{"compound": "Na₃PO₃Se", "space_group": "R3c", "method": "r2SCAN", "cell volume V (hexagonal axes) [Å³]": 749.8, "number of atoms in the cell": 48}
{"compound": "Gd2Mg2O5", "space_group": "Pnma", "method": "r2SCAN", "cell volume V [Å³]": 463.7, "number of formula units Z": 4, "volume per atom [Å³]": 12.88}
{"compound": "Li₆Mo₂Te₃Se₄", "space_group": "C2", "method": "r²SCAN+rVV10", "cell volume V (Z = 4) [Å³]": 1254}
{"compound": "hexagonal Dy(OH)₃", "method": "r2SCAN", "cell volume V (Z = 2) [Å³]": 119.7}
{"compound": "In₄P₂AsSb", "space_group": "I4̄", "method": "PET-OMat-S (machine-learned potential)", "cell volume V [Å³]": 472.4, "number of formula units Z": 2, "volume per atom [Å³]": 29.52}
{"compound": "LaWO₃", "space_group": "Pnma", "method": "r2SCAN", "cell volume V (Z = 4) [Å³]": 262.8}
{"compound": "In₂Al₄AsPSb₄", "space_group": "P3m1", "method": "PET-OMAD-S+D3(BJ) (machine-learned potential)", "cell volume V [Å³]": 326.1, "number of formula units Z": 1}
{"compound": "KP3O8", "space_group": "C2/m", "method": "SCAN+rVV10", "cell volume V [Å³]": 284.8, "number of atoms in the cell": 24}
{"compound": "kesterite Cu₂ZnSnSe₄", "space_group": "I4̄", "method": "r²SCAN+rVV10", "cell volume V [Å³]": 364.3, "number of formula units Z": 2}
{"compound": "V₂AlC MAX phase", "space_group": "P6₃/mmc", "method": "PBEsol", "cell volume V (Z = 2) [Å³]": 93.51, "volume per atom [Å³]": 11.69}
{"compound": "NaKCl₂", "space_group": "R3̄m", "method": "PET-OMat-S (machine-learned potential)", "cell volume V (hexagonal axes) [Å³]": 330.6, "number of atoms in the cell": 12}
{"compound": "Co3Au3Sn2", "space_group": "Pmm2", "method": "PET-OMat-S (machine-learned potential)", "cell volume V (8 atoms) [Å³]": 132.6}
{"compound": "CdIn", "space_group": "P-6m2", "method": "PET-OMAD-S (machine-learned potential)", "cell volume V (Z = 1) [Å³]": 47.21, "volume per atom [Å³]": 23.61}
{"compound": "Be₁₂Pt", "space_group": "I4/mmm", "method": "LDA", "cell volume V (26 atoms) [Å³]": 205.0}
{"compound": "NdCuO₃", "space_group": "Pnma", "method": "r²SCAN+U", "cell volume V [Å³]": 245.6, "number of atoms in the cell": 20}
{"compound": "Ta3NbS8", "space_group": "R-3m", "method": "rVV10", "cell volume V (hexagonal axes) [Å³]": 734.7, "number of formula units Z": 3, "volume per atom [Å³]": 20.41}